1. FeLiRbBr₄ [No. 82]: r²SCAN+U+rVV10 magnetic moment 0.57 μB per atom
2. PdTl₄P₂S₈ [No. 2]: r²SCAN+rVV10 volume 24.7 Å³ per atom
3. Ni₃Mg₁₀O₁₆ (001) surface [No. 12], treated as non-magnetic: r²SCAN surface energy 1.11 J/m²
4. ZnNi₂V [No. 123]: r²SCAN plasma energy 5.1 eV, root mean square Fermi speed 0.45 ×10⁶ m/s, coupling weighted logarithmic mean phonon energy 23 meV, coupling weighted root mean square phonon energy 25 meV, lambda times mean square phonon energy 180 meV², phonon energy below which half of lambda lies 23 meV
5. amorphous Ge₂₂Si₁₄Te₁₂Se₅₂: r²SCAN+rVV10 (remark: a learned potential made the glass; this method failed its lab check; its conductivities tend to be low) Allen-Feldman thermal conductivity at 300 K 0.142 W/(m K), thermal diffusivity at 300 K 0.114 mm²/s
6. ZrCoSi [Pnma]: r²SCAN highest phonon frequency 421 cm-1, mean phonon frequency 234 cm-1, Debye temperature of the mean phonon frequency 449 K, widest phonon gap 69 cm-1, zero point energy 43.5 meV/atom, isochoric specific heat at 298 K 0.373 J/(g K)
7. Mg2PdO4 [Imma]: r²SCAN shifted to the HSE06 gap theoretical onset above band gap 0.69 eV, onset of direct absorption at 10 per μm 3.66 eV, direct absorption at 589 nm 0.00 per μm, efficiency of an ideal solar cell 0.5 μm thick by direct absorption 2.9 %
8. IrMoNb₂O₈ [No. 44]: r²SCAN theoretical band gap 0.00 eV
9. Al₂In₂ScSb₅ [No. 160]: GGA-PBEsol volume 32.5 Å³ per atom
10. ZnIrRhTa [No. 119]: r²SCAN shear modulus 103 GPa, Young's modulus 272 GPa, Poisson ratio 0.32, density 15.3 g/cm³, hydrostatic bulk modulus 255 GPa, universal anisotropy index 0.80
11. Ag₃KPo₂ [No. 12]: r²SCAN+rVV10 volume 28.6 Å³ per atom
12. Pa₂CuTl₂S₆ [No. 12]: HSE sizes of the largest moments within atomic spheres (Pa) 0.44 μB
13. CdS [P42/mnm]: GAM bulk modulus 45 GPa; vs observed: CdS (P63mc): bulk modulus = 61.5 GPa
14. CaLa3Sn12 [P4/mmm]: r²SCAN nearest neighbours (Ca–Sn) 3.34 Å, nearest neighbours (Sn–Sn) 3.34 Å, nearest neighbours (La–Sn) 3.38 Å
15. amorphous HfO2, interstitial Fe, mean over sites: HSE (remark: this method missed its lab check; a learned potential made the glass; only 1 of 5 sites gave a value) vertical level above valence band (charge +3 to +4) -0.80 eV, vertical level below conduction band (charge +3 to +4) 6.35 eV, vertical level above valence band (charge +1 to 0) 5.14 eV, vertical level below conduction band (charge +1 to 0) 0.58 eV
16. PrRuO3 [Pnma]: r²SCAN elastic constant (C44) 39.6 GPa, elastic constant (C55) 97.2 GPa, elastic constant (C66) 78.1 GPa
17. ordered RbSbSe₁.₅S₀.₅ [No. 1], substitutional Sn on the Sb site, 1a site at (0.73, 0.26, 0.47): HSE (remark: further charges may be stable) transition level above valence band (+1/-1) 0.94 eV, transition level below conduction band (+1/-1) 1.20 eV
18. AlCo₂Ta₂Sb [No. 122]: r²SCAN electron mass (in the ab plane) 1.4 m_e, electron mass (along c) 1.4 m_e
19. Hf3Ni2Cu [P4/mmm]: r²SCAN volume 16.1 Å³ per atom
20. AuRb₂H₅ [No. 107], under biaxial strain of +3.6% in the (001) plane, other dimensions fixed: HSE lowest optical phonon at the zone centre (negative if imaginary) 53.75 cm⁻¹
21. ZrO2, V migration by the interstitial mechanism, monoclinic, charge +5: RPA+ on HSE06's orbitals (remark: this method missed its lab check) migration barrier (along [1 0 1]) 2.20 eV
22. In₂Zn₂MgO₆ [No. 160], (11-20) plane strained biaxially by +1%: AM05 theoretical band gap 1.10 eV
23. IrTe2 [C2/m]: r²SCAN colour CIELAB (L*) 75, colour CIELAB (a*) -1, colour CIELAB (b*) -2, colour CIELAB (C*) 3
24. Fr3YF7 [Cm]: r²SCAN volume 23.9 Å³ per atom
25. SnCa₃Se₄ [No. 123]: r²SCAN+rVV10 shifted to the HSE06 gap refractive index at long wavelengths 3.25, electronic permittivity 10.6, refractive index at 589 nm 3.43, birefringence at long wavelengths 0.891, birefringence at 589 nm 0.845, onset of direct absorption at 1 per μm 0.65 eV
26. KPm2AgS4 [Cmcm]: r²SCAN+rVV10 volume 24.9 Å³ per atom
27. Ru₃Ta₂Ge₂ [No. 160]: r²SCAN volume 15.8 Å³ per atom
28. Al₂Cu₂PtIrHf₂ [No. 115]: HISS density of states within about 0.2 eV of the Fermi level 0.385 states/eV per atom
29. ErSb/AlGaSb₂(001) stack: r²SCAN interface energy 0.519 J/m²
30. Sr3Zn7Al2 [R-3m]: r²SCAN unscreened plasma energy of free electrons 4.48 eV, least unscreened plasma energy over polarisations 4.06 eV, lowest plasmon 11.85 eV, plasmonic quality −ε1/ε2 at 633 nm 0.76, sunlight absorbed by an opaque piece 30 %, daylight through a 10 nm film 26 %
31. PtBa₅Se₄ [No. 139], at 300 kelvin: r²SCAN+rVV10 frequency below which heat is carried in 100 nm grains (50%) 59 cm-1, frequency below which heat is carried in 100 nm grains (90%) 101 cm-1
32. SnScLaSrO₆ [No. 146]: MACE-MPA-0 (machine-learned potential) (remark: doubtful: the cell and its end members may not have kept one structure) energy of mixing from SrLa2SnO6 and SrSc2SnO6 in the R3 structure -66.46 meV/atom